DFT results

compound, symmetry, theory, remark, result
RhSbP, P21/c, r2SCAN + spin-orbit coupling, "The undoped crystal's own electrons and holes change the coefficient by 10 μV/K or more up to 10¹⁸ per cm³ at 600 K and up to 10¹⁹ at 900 K, and the second set's often at heavier doping and lower temperature too. Those values hang on the gap, and on giving electrons and holes the same relaxation time. r2SCAN usually makes a gap too narrow. HSE06 gives these bands a gap of 0.71 eV", undoped Seebeck coefficient (300 K) 286 μV/K; undoped Seebeck coefficient (600 K) 170 μV/K; undoped Seebeck coefficient (900 K) 121 μV/K
BaIn₂As₂, P2/m, r2SCAN + spin-orbit coupling, "The undoped crystal's own electrons and holes change the coefficient by 10 μV/K or more up to 10¹⁸ per cm³ at 600 K and up to 10¹⁹ at 900 K, and the second set's often at heavier doping and lower temperature too. Those values hang on the gap, and on giving electrons and holes the same relaxation time. r2SCAN usually makes a gap too narrow. HSE06 gives these bands a gap of 0.67 eV", undoped Seebeck coefficient (300 K) -375 μV/K; undoped Seebeck coefficient (600 K) -218 μV/K; undoped Seebeck coefficient (900 K) -153 μV/K
HgSnS, P3m1, r2SCAN + spin-orbit coupling, "The undoped crystal's own electrons and holes change the coefficient by 10 μV/K or more up to 10¹⁹ per cm³ at 600 K and up to 10¹⁹ at 900 K, and the second set's often at heavier doping and lower temperature too. Those values, of which some even have their sign reversed, hang on the gap, and on giving electrons and holes the same relaxation time. r2SCAN usually makes a gap too narrow. HSE06 gives these bands a gap of 0.62 eV", undoped Seebeck coefficient (300 K) -117 μV/K; undoped Seebeck coefficient (600 K) -85 μV/K; undoped Seebeck coefficient (900 K) -74 μV/K
Cu₂HgSnSe₃S, Cm, r2SCAN + spin-orbit coupling, "The undoped crystal's own electrons and holes change the coefficient by 10 μV/K or more up to 10¹⁹ per cm³ at 300 K, up to 10²⁰ at 600 K and up to 10²⁰ at 900 K, and the second set's often at heavier doping and lower temperature too. Those values, of which some even have their sign reversed, hang on the gap, and on giving electrons and holes the same relaxation time. r2SCAN can close a real gap. HSE06 gives these bands a gap of 0.40 eV", "undoped Seebeck coefficient (third, 300 K) -69 μV/K; undoped Seebeck coefficient (third, 600 K) -58 μV/K; undoped Seebeck coefficient (third, 900 K) -67 μV/K"
CaBi₂O₅, Cmcm, r2SCAN + spin-orbit coupling, "The undoped crystal's own electrons and holes change the coefficient by 10 μV/K or more up to 10²¹ per cm³ at 300 K, up to 10²¹ at 600 K and up to 10²¹ at 900 K, and the second set's often at heavier doping and lower temperature too. Those values, of which some even have their sign reversed, hang on the overlap, and on giving electrons and holes the same relaxation time. r2SCAN can close a real gap. HSE06 gives these bands no gap", "undoped Seebeck coefficient (c, 600 K) -8 μV/K; undoped Seebeck coefficient (c, 900 K) -12 μV/K"
Ba₂GaSbO, P2₁/m, r2SCAN + spin-orbit coupling, "The undoped crystal's own electrons and holes change the coefficient by 10 μV/K or more up to 10¹⁹ per cm³ at 600 K and up to 10²⁰ at 900 K, and the second set's often at heavier doping and lower temperature too. Those values, of which some even have their sign reversed, hang on the gap, and on giving electrons and holes the same relaxation time. r2SCAN usually makes a gap too narrow. HSE06 gives these bands a gap of 0.51 eV", undoped Seebeck coefficient (600 K) -128 μV/K; undoped Seebeck coefficient (900 K) -96 μV/K
Tl₃BSe₃, P2₁/m, r2SCAN + spin-orbit coupling, "The undoped crystal's own electrons and holes change the coefficient by 10 μV/K or more up to 10¹⁸ per cm³ at 900 K, and the second set's often at heavier doping and lower temperature too. Those values hang on the gap, and on giving electrons and holes the same relaxation time. r2SCAN usually makes a gap too narrow. HSE06 gives these bands a gap of 1.10 eV", undoped Seebeck coefficient (600 K) -85 μV/K; undoped Seebeck coefficient (900 K) -95 μV/K
rucklidgeite (PbBi₂Te₄), R-3m, HSE06 + spin-orbit coupling, -, undoped Seebeck coefficient (300 K) -43 μV/K; undoped Seebeck coefficient (600 K) 27 μV/K; undoped Seebeck coefficient (900 K) 38 μV/K